DFT results

r2SCAN run on Pd5Pt6Sb [Immm, no. 71] finished: energy above the convex hull = 41 meV per atom, atomization energy per atom = 4.88 eV/atom, total DOS at the Fermi energy = 1.21 per eV per atom, bare Sommerfeld coefficient = 34.1 mJ/(mol K²), ρ = 16.32 g/cm3, formation energy with SOC = -0.112 eV/atom
r2SCAN run on GdNiAl2 [Cmcm] finished: energy above the convex hull = 0.0 meV per atom, atomization energy per atom = 4.60 eV/atom, total DOS at the Fermi energy = 0.45 per eV per atom, bare Sommerfeld coefficient = 4.28 mJ/(mol K²), ρ = 6.22 g/cm3
r2SCAN run on Fe3Pd5 [Cmmm, no. 65] finished: energy above the convex hull = 18 meV per atom, atomization energy per atom = 4.45 eV/atom, total DOS at the Fermi energy = 0.61 per eV per atom, bare Sommerfeld coefficient = 11.52 mJ/(mol K²), ρ = 10.32 g/cm3
r2SCAN+rVV10 run on beta-AuSe [C2/m] finished: energy above the convex hull = 0.0 meV per atom, atomization energy per atom = 3.35 eV/atom, total DOS at the Fermi energy = 0.04 per eV per atom, bare Sommerfeld coefficient = 0.20 mJ/(mol K²), ρ = 9.78 g/cm3, formation energy with SOC = -0.081 eV/atom; vs observed: formation enthalpy = -7.9 kJ/mol (monoclinic, 298 K)
r2SCAN run on Ca2RhAg [P4/mmm, no. 123] finished: energy above the convex hull = 24 meV per atom, atomization energy per atom = 3.45 eV/atom, total DOS at the Fermi energy = 0.26 per eV per atom, bare Sommerfeld coefficient = 2.48 mJ/(mol K²), ρ = 5.45 g/cm3
r2SCAN run on Ba3Ag2In9 [Immm, no. 71] finished: energy above the convex hull = 38 meV per atom, atomization energy per atom = 2.85 eV/atom, total DOS at the Fermi energy = 0.28 per eV per atom, bare Sommerfeld coefficient = 9.1 mJ/(mol K²), ρ = 6.96 g/cm3
r2SCAN run on La5Ag [Cm, no. 8] finished: energy above the convex hull = 23 meV per atom, atomization energy per atom = 3.83 eV/atom, total DOS at the Fermi energy = 1.11 per eV per atom, bare Sommerfeld coefficient = 15.72 mJ/(mol K²), ρ = 6.35 g/cm3
r2SCAN run on HfPd6Ge [Cmmm, no. 65] finished: energy above the convex hull = 69 meV per atom, atomization energy per atom = 4.95 eV/atom, total DOS at the Fermi energy = 0.23 per eV per atom, bare Sommerfeld coefficient = 4.40 mJ/(mol K²), ρ = 12.02 g/cm3, formation energy with SOC = -0.594 eV/atom
r2SCAN run on Pd3In2P [Cmcm, no. 63] finished: energy above the convex hull = 23 meV per atom, atomization energy per atom = 3.95 eV/atom, total DOS at the Fermi energy = 0.37 per eV per atom, bare Sommerfeld coefficient = 5.28 mJ/(mol K²), ρ = 8.96 g/cm3
r2SCAN run on Y2Pd3AuAl4 [P-4m2, no. 115] finished: energy above the convex hull = 61 meV per atom, atomization energy per atom = 4.69 eV/atom, total DOS at the Fermi energy = 0.60 per eV per atom, bare Sommerfeld coefficient = 14.1 mJ/(mol K²), ρ = 7.13 g/cm3, formation energy with SOC = -0.864 eV/atom
r2SCAN run on Ag8AuIn2 [C2/m, no. 12] finished: energy above the convex hull = 41 meV per atom, atomization energy per atom = 2.88 eV/atom, total DOS at the Fermi energy = 0.26 per eV per atom, bare Sommerfeld coefficient = 6.7 mJ/(mol K²), ρ = 10.71 g/cm3, formation energy with SOC = -0.044 eV/atom
r2SCAN run on TiMo5Ga2 [P-4m2, no. 115] finished: energy above the convex hull = 5 meV per atom, atomization energy per atom = 5.06 eV/atom, total DOS at the Fermi energy = 0.55 per eV per atom, bare Sommerfeld coefficient = 10.32 mJ/(mol K²), ρ = 9.14 g/cm3
r2SCAN run on Hf4ZrFe5 [P4/mmm] finished: energy above the convex hull = 89 meV per atom, atomization energy per atom = 5.55 eV/atom, total DOS at the Fermi energy = 0.33 per eV per atom, bare Sommerfeld coefficient = 7.9 mJ/(mol K²), ρ = 11.6 g/cm3, formation energy with SOC = -0.118 eV/atom
r2SCAN+rVV10 run on Ba2IrNSe [P4/mmm, no. 123] finished: energy above the convex hull = 88 meV per atom, atomization energy per atom = 5.21 eV/atom, total DOS at the Fermi energy = 0.15 per eV per atom, bare Sommerfeld coefficient = 1.80 mJ/(mol K²), ρ = 7.48 g/cm3, formation energy with SOC = -1.300 eV/atom
r2SCAN run on Ti2Co2Pd [P4/mbm, no. 127] finished: energy above the convex hull = 126 meV per atom, atomization energy per atom = 4.91 eV/atom, total DOS at the Fermi energy = 0.52 per eV per atom, bare Sommerfeld coefficient = 6.15 mJ/(mol K²), ρ = 7.84 g/cm3
r2SCAN run on YAgAl4Ge2 [R-3m, no. 166] finished: energy above the convex hull = 0.0 meV per atom, atomization energy per atom = 3.96 eV/atom, total DOS at the Fermi energy = 0.18 per eV per atom, bare Sommerfeld coefficient = 3.36 mJ/(mol K²), ρ = 4.71 g/cm3
r2SCAN run on BaPt6Ga4 [P-6m2] finished: energy above the convex hull = 38 meV per atom, atomization energy per atom = 5.06 eV/atom, total DOS at the Fermi energy = 0.47 per eV per atom, bare Sommerfeld coefficient = 12.2 mJ/(mol K²), ρ = 13.97 g/cm3, formation energy with SOC = -0.706 eV/atom
r2SCAN run on Au4In3Sb3 [P3m1, no. 156] finished: energy above the convex hull = 66 meV per atom, atomization energy per atom = 2.98 eV/atom, total DOS at the Fermi energy = 0.33 per eV per atom, bare Sommerfeld coefficient = 7.7 mJ/(mol K²), ρ = 10.27 g/cm3, formation energy with SOC = -0.133 eV/atom
r2SCAN run on YScCu2 [P4/mmm, no. 123] finished: energy above the convex hull = 43 meV per atom, atomization energy per atom = 4.20 eV/atom, total DOS at the Fermi energy = 0.57 per eV per atom, bare Sommerfeld coefficient = 5.40 mJ/(mol K²), ρ = 5.74 g/cm3
r2SCAN run on Y2NiSn4 [Amm2, no. 38] finished: energy above the convex hull = 27 meV per atom, atomization energy per atom = 4.30 eV/atom, total DOS at the Fermi energy = 0.37 per eV per atom, bare Sommerfeld coefficient = 6.09 mJ/(mol K²), ρ = 7.06 g/cm3, formation energy with SOC = -0.590 eV/atom
r2SCAN run on NiPt8Al2 [C2/m, no. 12] finished: energy above the convex hull = 81 meV per atom, atomization energy per atom = 5.70 eV/atom, total DOS at the Fermi energy = 0.72 per eV per atom, bare Sommerfeld coefficient = 18.7 mJ/(mol K²), ρ = 17.28 g/cm3, formation energy with SOC = -0.466 eV/atom
r2SCAN run on HfMoGe [Pnma, no. 62] finished: energy above the convex hull = 0.0 meV per atom, atomization energy per atom = 5.88 eV/atom, total DOS at the Fermi energy = 0.36 per eV per atom, bare Sommerfeld coefficient = 2.58 mJ/(mol K²), ρ = 11.25 g/cm3, formation energy with SOC = -0.596 eV/atom
r2SCAN+rVV10 run on NiV2Te6 [C2/m, no. 12] finished: energy above the convex hull = 181 meV per atom, atomization energy per atom = 3.58 eV/atom, total DOS at the Fermi energy = 0.32 per eV per atom, bare Sommerfeld coefficient = 6.93 mJ/(mol K²), ρ = 6.80 g/cm3, formation energy with SOC = -0.262 eV/atom
r2SCAN run on Co2Ni3Rh [C2/m, no. 12] finished: energy above the convex hull = 40 meV per atom, atomization energy per atom = 4.79 eV/atom, total DOS at the Fermi energy = 0.93 per eV per atom, bare Sommerfeld coefficient = 13.20 mJ/(mol K²), ρ = 9.74 g/cm3